DFT results

crystal, space group, method, result, expt.
Na3Ce2YSe6, C2/m, r²SCAN+rVV10, energy above the hull (EAH) 3 meV/atom; cohesive energy (E_coh) 4.68 eV atom⁻¹; density ρ 4.73 g/cm³, -
C13H16O2, P-1, r²SCAN+rVV10, energy above the hull (EAH) 210 meV/atom; cohesive energy (E_coh) 4.74 eV atom⁻¹; density ρ 1.38 g/cm³, -
RbYTe2, P63/mmc, r²SCAN+rVV10, energy above the hull (EAH) 0.0 meV/atom; cohesive energy (E_coh) 4.20 eV atom⁻¹; density ρ 4.85 g/cm³; spin-orbit-corrected formation energy per atom -1.649 eV atom⁻¹, -
Ca3Fe4V6O24, P-1, r²SCAN+U, energy above the hull (EAH) 14 meV/atom; density ρ 3.46 g/cm³, -
RbInGe2Br8, P-1, r²SCAN+rVV10, energy above the hull (EAH) 76 meV/atom; cohesive energy (E_coh) 2.85 eV atom⁻¹; density ρ 4.07 g/cm³, -
FrLiCdO2, C2/m, DFT (r2SCAN), energy above the hull (EAH) 0.0 meV/atom; density ρ 6.86 g/cm³; spin-orbit-corrected formation energy per atom -1.427 eV atom⁻¹, -
Cs6Te2Se, Immm, r²SCAN+rVV10, energy above the hull (EAH) 23 meV/atom; cohesive energy (E_coh) 2.63 eV atom⁻¹; density ρ 3.82 g/cm³; spin-orbit-corrected formation energy per atom -1.253 eV atom⁻¹, -
TlZn2F5, Cmcm, DFT (r2SCAN), energy above the hull (EAH) 70 meV/atom; cohesive energy (E_coh) 3.55 eV atom⁻¹; density ρ 6.35 g/cm³; spin-orbit-corrected formation energy per atom -2.345 eV atom⁻¹, -
La2CoTi3O10, I-4m2, r²SCAN+U, energy above the hull (EAH) 49 meV/atom; density ρ 5.35 g/cm³, -
TlFe(CO3)2, R-3, r²SCAN+U, energy above the hull (EAH) 0.0 meV/atom; density ρ 4.87 g/cm³; spin-orbit-corrected formation energy per atom -1.494 eV atom⁻¹, -
CsLiCeTe3, P21/m, r²SCAN+rVV10, energy above the hull (EAH) 67 meV/atom; cohesive energy (E_coh) 3.73 eV atom⁻¹; density ρ 4.80 g/cm³; spin-orbit-corrected formation energy per atom -1.360 eV atom⁻¹, -
MgGa2Te3Se, P1, r²SCAN+rVV10, energy above the hull (EAH) 43 meV/atom; cohesive energy (E_coh) 3.24 eV atom⁻¹; density ρ 4.91 g/cm³; spin-orbit-corrected formation energy per atom -0.645 eV atom⁻¹, -
C24H32Br2N4O6, P-1, r²SCAN+rVV10, energy above the hull (EAH) 177 meV/atom; cohesive energy (E_coh) 4.68 eV atom⁻¹; density ρ 1.69 g/cm³, -
Ba3Sb2, I-42d, r²SCAN+rVV10, energy above the hull (EAH) 0.0 meV/atom; cohesive energy (E_coh) 3.75 eV atom⁻¹; density ρ 5.01 g/cm³; spin-orbit-corrected formation energy per atom -1.300 eV atom⁻¹, Ba3Sb2 (phase not stated): formation enthalpy -733 kJ/mol
CsCuZrSe3, Cmcm, r²SCAN+rVV10, energy above the hull (EAH) 0.0 meV/atom; cohesive energy (E_coh) 4.52 eV atom⁻¹; density ρ 5.51 g/cm³, -
NbS2BrCl, P-1, r²SCAN+rVV10, energy above the hull (EAH) 1 meV/atom; cohesive energy (E_coh) 4.29 eV atom⁻¹; density ρ 3.91 g/cm³, -